Task: estimate the r²SCAN result for Ca3Rh3Zn (Cmcm).
Answer: ħω_p 2.67 eV, rms electron group velocity at EF 4.16 ×10⁵ m/s, resistivity–mean free path product (ρλ) 31.2 ×10⁻¹⁶ Ω m², ωp,min 1.82 eV, largest principal plasma frequency 3.13 eV and ρλ along the most favorable axis 22.0 ×10⁻¹⁶ Ω m²

Q: What does r²SCAN give for VRh (P4/mmm)?
A: The interband part of Im ε(ω) at a photon energy of 0.5 eV is 30, the interband part of Im ε(ω) at a photon energy of 0.75 eV is 12, the interband part of Im ε(ω) at a photon energy of 1 eV is 11, the interband part of Im ε(ω) at a photon energy of 1.25 eV is 25, the interband part of Im ε(ω) at a photon energy of 1.5 eV is 40 and the interband part of Im ε(ω) at a photon energy of 2 eV is 47.

Task: estimate the HSE06 result for C12H10BiCl3N2 (P-1).
Answer: calculated energy gap 3.1 eV

Q: What does r2SCAN+rVV10 shifted to the HSE06 gap give for C15H9NO4S (P-1)?
A: The energy at which direct absorption first reaches 1 per micrometre is 3.31 eV, the calculated excess of the optical onset over the energy gap is 0.15 eV, the energy at which direct absorption first reaches 10 per micrometre is 3.44 eV, the direct optical absorption coefficient α at λ = 589 nm is 0.00 per μm and the ideal PCE at 0.5 μm absorber thickness (direct transitions only) is 2.1 %.

Task: estimate the HSE06+D3(BJ) result for SbAsTe₃ (C2/m).
Answer: formation energy per atom 0.0 eV/atom

Task: estimate the PET-MAD-S 1.6 (machine-learned potential) result for the (100) ordered GaAs₀.₄Sb₀.₆ surface (I4̄m2) (thickness t = 8.4 Å).
Answer: E_surf 0.6 J m-2

Q: What does HSE06 give for Ag₂Cd(CO₃)₂ (R3̄)?
A: The calculated minimum vertical gap between the valence and conduction bands is 3.62 eV and the calculated SOC-corrected band gap is 3.06 eV.

Q: What does PBEsol give for BaSr₂Mg₃O₆ (C2)?
A: The mean atomic volume is 16 A^3/atom.